Calculated properties

Task: estimate the PBE result for Mo in Im-3m.
Answer: volume of the unit cell 31.69 Å³, number of atoms in the cell 2 and volume per atom 15.85 Å³

Task: estimate the r²SCAN result for Ca3 H4 Pb1 in P4/mmm.
Answer: volume of the unit cell (8 atoms) 137.5 Å³

Task: estimate the PBE+D3(BJ) result for Hf2 S2 Se1 Te1 in P3m1.
Answer: volume of the unit cell 143.3 Å³ and number of atoms in the cell 6

Task: estimate the PET-OMAD-S (machine-learned potential) result for Ge4 La5 in C2/m.
Answer: volume of the unit cell (18 atoms) 483.0 Å³

Task: estimate the PBE result for Ge1 Hf1 Si3 Zr3 in Pm.
Answer: volume of the unit cell 143.3 Å³ and number of atoms in the cell 8

Task: estimate the PET-MAD-S 1.6 (machine-learned potential) result for potassium metatantalate (KTaO3) in Amm2.
Answer: volume of the unit cell (Z = 2) 127.4 Å³ and volume per atom 12.74 Å³

Q: What does r²SCAN give for La2 Mg1 Sc1 in P4/mmm?
A: The volume of the unit cell (4 atoms) is 124.3 Å³.

Q: What does r²SCAN give for Mg1 Ni2 Sc6 in Immm?
A: The volume of the unit cell is 744.1 Å³ and the number of atoms in the cell is 36.

Task: estimate the PBEsol result for Al2 Ru3 Ta1 Ti4 in P4mm.
Answer: volume of the unit cell 150.6 Å³ and number of atoms in the cell 10

Q: What does PBE give for In3 Pt3 Sn2 in Pmm2?
A: The volume of the unit cell (Z = 1) is 186.2 Å³.

Q: What does r2SCAN+rVV10 give for As1 Mg1 Se1 Y1 in Pmmn?
A: The volume of the unit cell is 182.3 Å³ and the number of atoms in the cell is 8.

Q: What does PET-MAD-S 1.6 (machine-learned potential) give for Al3 Cu2 Ni2 in I4mm?
A: The volume of the unit cell (Z = 2) is 168.0 Å³.